First-principles data

Q: What does r2SCAN give for K2Hg3Ge2S8 in C2?
A: The refractive index for light polarized along the b axis is 2.112, the n for E ∥ (θ = 41° from z, φ = 180° from x) is 2.254 and the n for E ∥ (θ = 49° from z, φ = 0° from x) is 2.395.

Q: What does PET-OMAD-S (machine-learned potential) give for Sn2Si5C in Cm?
A: The θD from elastic constants is 410.4 K.

Q: What does WC give for a mercury atom occupying an indium lattice site in In6GaN7 in R-3 (substitution level 1/12) (remark: doubtful: it includes the strain energy of another functional's geometry)?
A: The energy of substitution is 2.22 eV.

Task: estimate the PBEsol+DMFT result for FePbTeO6 in P312.
Answer: maximum PM-phase persistent d-shell moment 2.178 μB and largest instantaneous d-shell magnetic moment 2.453 μB